At the DFT-r2SCAN level, Zr6PdIn (I4/mmm, #139) shows an unscreened free-carrier plasma energy ħω_p of 2.90 eV, a minimum Drude plasma frequency over polarization directions of 2.19 eV, a lowest volume plasmon energy Ep of 15.82 eV, a localised surface plasmon Q factor (−ε1/ε2) for 633 nm light of 0.29, a fraction of incident sunlight absorbed by an opaque specimen of 37 % and a T_lum (film thickness 10 nm) of 22 %.

At the DFT-r2SCAN level, Mg8AuAl2 (Immm, #71) shows an unscreened free-carrier plasma energy ħω_p of 5.26 eV, a minimum Drude plasma frequency over polarization directions of 5.01 eV, a lowest volume plasmon energy Ep of 11.66 eV, a localised surface plasmon Q factor (−ε1/ε2) for 633 nm light of 0.80, a fraction of incident sunlight absorbed by an opaque specimen of 24 % and a T_lum (film thickness 10 nm) of 13 %.

According to DFT-r2SCAN, Fe3Co5 (P4/mmm) has an unscreened free-carrier plasma energy ħω_p of 7.31 eV, a minimum Drude plasma frequency over polarization directions of 7.24 eV, a lowest volume plasmon energy Ep of 8.80 eV, a localised surface plasmon Q factor (−ε1/ε2) for 633 nm light of 0.11, a fraction of incident sunlight absorbed by an opaque specimen of 35 % and a T_lum (film thickness 10 nm) of 26 %.

According to DFT-r2SCAN, Zr5Ru6Sn (Immm) has an unscreened free-carrier plasma energy ħω_p of 2.06 eV, a minimum Drude plasma frequency over polarization directions of 1.94 eV, a lowest volume plasmon energy Ep of 14.03 eV, a fraction of incident sunlight absorbed by an opaque specimen of 47 %, a T_lum (film thickness 10 nm) of 20 % and an energy width ΔE of the hyperbolic window of 0.00 eV.